When Ti<sub>2</sub>PTe (R3m) is calculated with r2SCAN, the permittivity at 633 nm (ε1) is 3.7 and the permittivity at 633 nm (ε2) is 12.
When CaLaCo<sub>2</sub>H<sub>6</sub> (Fm-3m) is calculated with r2SCAN, the density is 5.38 g/cm³, the energy above competing phases is 90 meV/atom, the cohesive energy is 3.39 eV/atom and the states at Fermi level is 0.32 per eV per atom.
We ran r²SCAN+U on RbPu<sub>2</sub>F<sub>7</sub> (Cmmm) and found that its sizes of spin moments (with spin-orbit coupling, Pu) is 4.23 μB.
We ran r²SCAN+U on Sr<sub>2</sub>Cu(HSeO<sub>3</sub>)<sub>2</sub>(SeO<sub>3</sub>)<sub>2</sub> (P-1) and found that its energy above hull is 0.0 meV/atom and its density is 4.15 g/cm³.
Experiment gives RbCuZnS2 (tetragonal, I4/mmm) a density of 4.34 g/cm³ (X-ray density). When RbCuZnS2 (Cmme) is calculated with r2SCAN, the energy above hull is 19 meV/atom, the cohesive energy is 3.32 eV/atom and the density is 3.98 g/cm³.
We ran r2SCAN on CdNpVO<sub>6</sub> (C2/c) and found that its energy above hull is 77 meV/atom, its cohesive energy is 5.56 eV/atom, its density is 6.43 g/cm³ and its formation energy with spin-orbit coupling is -2.545 eV/atom.
When LaGaSnGe (Pmmm) is calculated with r2SCAN, the interband ε2 (0.5 eV) is 83, the interband ε2 (0.75 eV) is 65, the interband ε2 (1 eV) is 55, the interband ε2 (1.25 eV) is 45, the interband ε2 (1.5 eV) is 36 and the interband ε2 (2 eV) is 20.
We ran r2SCAN on Ti<sub>2</sub>TaSn (P4/mmm) and found that its elastic constant (C11) is 191 GPa, its elastic constant (C12) is 132 GPa, its elastic constant (C13) is 95.1 GPa, its elastic constant (C33) is 228 GPa, its elastic constant (C44) is 90.3 GPa and its elastic constant (C66) is 78.9 GPa.
We ran r²SCAN+rVV10 and r²SCAN on indium(III) telluride (In<sub>2</sub>Te<sub>3</sub>) (Cc) and found that its strongest Raman line is 105 cm-1, its strongest Raman line percent of area is 60, its strongest Raman line efficiency is 25000 ×10⁻⁹ per cm per sr, its total Raman efficiency is 41000 ×10⁻⁹ per cm per sr and its mean electronic permittivity is 8.87.
We ran r²SCAN with HSE06 band edges on a Rb vacancy defect in RbSmMo<sub>2</sub>O<sub>8</sub> (Pbcn) (in the growth that favours it most) (remark: further charges may be stable) and found that its formation energy with Fermi level at valence band top (charge +1) is 2.77 eV, its formation energy with Fermi level at valence band top (charge 0) is 1.99 eV and its formation energy with Fermi level at valence band top (charge -1) is 3.25 eV.
We ran r2SCAN on Rb<sub>2</sub>AlTe<sub>3</sub>O<sub>12</sub> (R-3m) and found that its field gradient Vzz (Rb) is 0.74 ×10²¹ V/m², its field gradient's asymmetry (Rb) is 0.00, its quadrupole coupling size (Rb) is 2.40 MHz, its highest NQR line (Rb) is 1.20 MHz, its field gradient Vzz (Al) is -0.16 ×10²¹ V/m² and its field gradient's asymmetry (Al) is 0.00.
When Pm-3m TbHg(100) deposited on P-6m2 MoC(10-11) is calculated with r²SCAN+rVV10, the work of separation is 3.73 J/m², the shortest distance across is 2.46 Å and the contact potential is -0.678 eV.